Computed values

With DFT (r2SCAN), we obtain for PdNi7Si8 in P-1, No. 2 a net magnetic moment μ of 0.0 Bohr magnetons per atom.

Calculations on Tl6SiCS7 in R3, No. 146 with r²SCAN+rVV10 yield a net magnetic moment μ of 0.0 Bohr magnetons per atom.

With DFT (r2SCAN), we obtain for Ir2Ni4Fe in C2/m, No. 12 a net magnetic moment μ of 1.0 Bohr magnetons per atom.

With HSE06+D3, we obtain for Ag2BeSiTe4 in I-42m a net magnetic moment μ of 0.0 Bohr magnetons per atom.

Calculations on HfZn2Al in P4/mmm with DFT (r2SCAN) yield a net magnetic moment μ of 0.0 Bohr magnetons per atom.

With r²SCAN+rVV10, we obtain for FeMgSb6 in C2/m, No. 12 a net magnetic moment μ of 0.0 Bohr magnetons per atom.

With DFT (r2SCAN), we obtain for Co4Y3La in Imm2, No. 44 a net magnetic moment μ of 0.3 Bohr magnetons per atom.

With DFT (r2SCAN), we obtain for Fe2Si in P-3m1 (+1.6% uniaxial strain along [0001], other dimensions held) (remark: doubtful) a net magnetic moment μ of 0.7 Bohr magnetons per atom.

With DFT (r2SCAN), we obtain for Ti2CaO4 in Cmcm, No. 63 a net magnetic moment μ of 0.0 Bohr magnetons per atom.

With r²SCAN+rVV10, we obtain for K2NpPuSe4 in P2/m a net magnetic moment μ of 1.1 Bohr magnetons per atom.

With DFT (r2SCAN), we obtain for MoBiO4 in Cmcm, No. 63 a net magnetic moment μ of 0.0 Bohr magnetons per atom.

With DFT (r2SCAN), we obtain for Zr3Zn3Ga in Imm2 a net magnetic moment μ of 0.0 Bohr magnetons per atom.

Calculations on Nb3NiSe6 in P6_322, No. 182 with DFT (r2SCAN) yield a net magnetic moment μ of 0.0 Bohr magnetons per atom.

With DFT (r2SCAN), we obtain for CoLa2Si in Amm2, No. 38 a net magnetic moment μ of 0.0 Bohr magnetons per atom.

With r²SCAN+rVV10, we obtain for Fe2RbTe3 in Cmcm, No. 63 a net magnetic moment μ of 0.0 Bohr magnetons per atom.

With DFT (r2SCAN), we obtain for Ca4Ti3VN8 in P4mm a net magnetic moment μ of 0.0 Bohr magnetons per atom.